r²SCAN+rVV10 run on Mn3SbTe3(10-10) surface (space group No. 176), outermost layer Te, subsurface Sb and, on the other side, outermost layer Mn, subsurface Te finished: surface energy averaged over both terminations = 0.37 J m-2, isotropic part of the mean tensile surface stress = 0.4 N/m
r2SCAN meta-GGA run on ternary skutterudite Rh2Ge3Se3(01-12) surface (space group No. 148), outermost layer Se, subsurface 2 Ge and, on the other side, outermost layer Ge, subsurface Ge2Se2 finished: surface energy averaged over both terminations = 1.11 J m-2, isotropic part of the mean tensile surface stress = 0.2 N/m
r2SCAN meta-GGA run on BaSrGa2Si2(0001) surface (space group No. 164), outermost layer Ga, subsurface Si and, on the other side, outermost layer Ba, subsurface Ga finished: surface energy averaged over both terminations = 0.88 J m-2, isotropic part of the mean tensile surface stress = 0.6 N/m
r²SCAN+rVV10 run on Sr3BiN(210) surface (space group No. 221), outermost layer Sr2N, subsurface SrBi and, on the other side, outermost layer SrBi, subsurface Sr2N finished: surface energy averaged over both terminations = 1.03 J m-2, isotropic part of the mean tensile surface stress = 0.5 N/m